Computed values

Na₁₄LiBa₁₄N₆ in Fm3̄m, no. 225, (111) slab, top layer 3 Na, then Ba and, on the other side, top layer 3 Na, then 3 Na and Ba
functional: r²SCAN
average surface energy: 0.20 J/m²
average isotropic surface stress (positive = tensile): 0.1 N/m

Sc₄PN₂ in Cmcm, no. 63
functional: r²SCAN
spontaneous magnetization: 0.089 T
P(EF): -1 %

K₂LiInBi₂ in Ibam, no. 72
functional: r²SCAN+rVV10
In–Bi nearest-neighbor distance: 2.99 angstrom
Li–Bi nearest-neighbor distance: 3.01 angstrom
K–Bi nearest-neighbor distance: 3.60 angstrom

Rb₂LiFeF₆ in Fm3̄m, no. 225
functional: r²SCAN+U
density of states effective mass for electrons: 30 mₑ
300 K effective density of conduction-band states NC: 4e+21 per cm³
energy separation to the next conduction band of the same spin: 0.00 eV
effective mass of holes: 3.3 mₑ
hole density-of-states effective mass: 4.8 mₑ
Nv at 300 K: 2.6e+20 per cm³

Ti(N₃)Cl₃ in P1̄, no. 2
functional: r²SCAN+rVV10
number of electrons in occupied 3d states per Ti atom: 2.2
occupied Ti 3d band center relative to the valence band maximum: -2.35 eV
number of electrons in occupied 2p states per N atom: 3.1
occupied N 2p band center relative to the valence band maximum: -4.47 eV
number of electrons in occupied 3p states per Cl atom: 5.3
occupied Cl 3p band center relative to the valence band maximum: -1.75 eV

Cd₄TeS₃ in R3m, no. 160, p-type transport
functional: HSE06+SOC
S (300 K, doping 1e+18 cm⁻³): 408 μV/K
S (300 K, doping 1e+19 cm⁻³): 211 μV/K
S (300 K, doping 1e+20 cm⁻³): 46 μV/K

CaAg₂O₄ in I4₁/a, no. 88, nitrogen replacing oxygen
functional: r²SCAN with HSE06 band edges
(2+/+) defect level above the top of the valence band: 0.96 eV
(2+/+) defect level below the bottom of the conduction band: 1.52 eV

quartz-type GaAsO₄, (101̄1) slab, top layer half a plane of Ga, then GaO, from the bulk band edges
functional: HSE06
E_vac − E_VBM: 10.2 eV

TiIr₂Ga in I4/mmm, no. 139, (100) slab, 8.1 Å film
functional: BLYP
remark: doubtful
DOS near EF (about ±0.2 eV): 0.657 states/eV per atom

Sc₃InN₄ in Pm3̄m, no. 221, at 6 GPa
functional: PET-OMat-S (machine-learned potential)
cell volume per atom: 12 Å^3/atom

NbPd₆Sb in P4/mmm, no. 123
functional: r²SCAN
volume-specific absorption cross-section σ_abs/V of a small sphere in H₂O (400–700 nm): 11 μm²/μm³
volume-specific absorption cross-section σ_abs/V of a small sphere in H₂O (700–1350 nm): 3.6 μm²/μm³

AgVO3·H2O in Pnma, C on O's site, site 4c at 0.12 0.25 0.95
functional: HSE06
remark: further charges may be stable
(2+/+) defect level above the top of the valence band: 1.33 eV
(2+/+) defect level below the bottom of the conduction band: 2.00 eV
(+/−) defect level above the top of the valence band: 1.94 eV
(+/−) defect level below the bottom of the conduction band: 1.39 eV
(−/2−) defect level above the top of the valence band: 2.62 eV
(−/2−) defect level below the bottom of the conduction band: 0.72 eV